Calculated properties

compound; symmetry; functional; remark; heat of formation [eV atom⁻¹]
intermetallic Re2Be; I4/mcm; r2SCAN; -; -0.30
Sc3Ag3MnSe8; R-3m; LDA; doubtful: it includes the strain energy of another functional's geometry; -0.82
Ba3Be4Si4B4O21; Pmn2_1; r2SCAN; -; -3.02
Ta4V5B8; I4/m; r2SCAN; -; -0.78
LiAg2PS4; I-42m; PBEsol; -; -0.44
AcIr2In2; P4/nmm; r2SCAN+rVV10; -; -0.48
samarium ruthenium germanide (SmRuGe); P4/nmm; r2SCAN; doubtful: it includes the strain energy of another functional's geometry; -0.67
Li3Cr(PO4)2; C2/m; r2SCAN+U; -; -2.57
intermetallic Ni4Sn; Imma; r2SCAN; -; -0.04
La3SbN2; Pmmn; r2SCAN; -; -1.56
indium arsenide (In2As); P6_3/mmc; MACE-MPA-0 (machine-learned potential); -; 0.04
ordered BiAsSe1.5Te1.5; R3m; rev-vdW-DF2; -; -0.16